Simulation summary

CHf2NNb2 (Cmmm) by PET-OMAD-S (machine-learned potential) => volume of the conventional unit cell (12 atoms) 174.9 Å³
Ge4PoSTe2 (Fmm2) by PBEsol => volume of the conventional unit cell 818.2 Å³, number of atoms in the cell 32
Al4CuIr (Cmmm) by PET-OMat-S (machine-learned potential) => volume of the conventional unit cell (12 atoms) 202.1 Å³, volume per atom 16.84 Å³
B2Ho (P6/mmm) by PBE => volume of the conventional unit cell 35.73 Å³, number of atoms in the cell 3
AuCd-type NbPt by TM => volume of the conventional unit cell 64.05 Å³, number of atoms in the cell 4, volume per atom 16.01 Å³
Mg2Cd3S3Se2 (R3m) by HSE06 => volume of the conventional unit cell (hexagonal axes) 771.8 Å³, number of formula units Z 3, volume per atom 25.73 Å³
AsB5N3P (Imm2) by PBEsol => volume of the conventional unit cell (Z = 2) 165.4 Å³
Sc3RuGa2Al3 (P-62m) by MACE-MPA-0 (machine-learned potential) => volume of the conventional unit cell (9 atoms) 159.1 Å³
LiZnSbO4 (I-4) by MS-PBEl => volume of the conventional unit cell 203.9 Å³, number of atoms in the cell 14, volume per atom 14.56 Å³
CuLuSn (P6_3mc) by LDA => volume of the conventional unit cell (6 atoms) 115.9 Å³, volume per atom 19.32 Å³
C2ORbS5Sc (P1) by PBEsol => volume of the conventional unit cell (Z = 1) 217.1 Å³, volume per atom 21.71 Å³
CuLaY2 (P4mm) by r²SCAN+SOC => volume of the conventional unit cell (4 atoms) 114.8 Å³
LuAlO3 (C2/m) by PBE => volume of the conventional unit cell 230.3 Å³, number of formula units Z 4
Lu2NiSi2Zn (Pmm2) by PBEsol (remark: doubtful: it relaxed to a cell whose proportions differ from the given one's by over 8%) => volume of the conventional unit cell (6 atoms) 101.2 Å³
Co4GeSi (Pmn2_1) by r2SCAN => volume of the conventional unit cell (12 atoms) 130.8 Å³
MnO8Sn2Ta (Cmmm) by PBEsol => volume of the conventional unit cell (24 atoms) 278.3 Å³
NbSSe (P-6m2) by LDA => volume of the conventional unit cell (Z = 2) 118.4 Å³
CdPd2 (P-1) by HSE06 => volume of the conventional unit cell 98.42 Å³, number of atoms in the cell 6
cubic AlBiO3 by MACE-MPA-0+D3(BJ) (machine-learned potential) => volume of the conventional unit cell (5 atoms) 54.04 Å³, volume per atom 10.81 Å³
Hg2Se3Sn2Te (Amm2) by rVV10 => volume of the conventional unit cell (16 atoms) 460.9 Å³
Ba2O6PbSn (P4/mmm) by PBEsol => volume of the conventional unit cell 148.7 Å³, number of atoms in the cell 10
LaLi5 (F-43m) by r2SCAN => volume of the conventional unit cell (24 atoms) 567.2 Å³
Cl8Na2PuTl (P2/m) by r²SCAN+U => volume of the conventional unit cell (12 atoms) 335.0 Å³
BiMg2O2(PO4) (Cmcm) by r2SCAN => volume of the conventional unit cell (Z = 4) 492.4 Å³
FePt2 (I4/mmm) by EAM (force field) => volume of the conventional unit cell 80.92 Å³, number of formula units Z 2, volume per atom 13.49 Å³
GaOSn2 (R3m) by PBEsol => volume of the conventional unit cell (hexagonal axes) 240.1 Å³, number of formula units Z 3, volume per atom 20.01 Å³
Na5C2H3Cl5 (P2/m) by LDA => volume of the conventional unit cell 949.2 Å³, number of formula units Z 4, volume per atom 15.82 Å³
Zr4InGa (P-6m2) by LDA => volume of the conventional unit cell 120.0 Å³, number of formula units Z 1
Cl2O4Sr (Ccce) by rVV10 => volume of the conventional unit cell (28 atoms) 447.1 Å³
La3O8Y (Cm) by PBEsol => volume of the conventional unit cell 347.3 Å³, number of atoms in the cell 24
IrMnO4 (Cmmm) by PBEsol (remark: not the ground state) => volume of the conventional unit cell 118.7 Å³, number of atoms in the cell 12, volume per atom 9.888 Å³
BGa2P3 (P3m1) by HSE06 => volume of the conventional unit cell (Z = 1) 104.3 Å³, volume per atom 17.38 Å³